[DFT (PBEsol)] Al8Mn4U in I4/mmm (remark: doubtful): cell volume = 381.2 Å³, number of formula units Z = 2, volume per atom = 14.66 Å³
[r2SCAN+U+rVV10] NiGeF7 in I4/m: cell volume = 817.9 Å³, number of formula units Z = 8
[r2SCAN+rVV10] Ba4AsSeI2 in P2/m: cell volume (Z = 1) = 317.4 Å³
[r2SCAN meta-GGA] B4ReW3 in Imm2: cell volume (16 atoms) = 164.0 Å³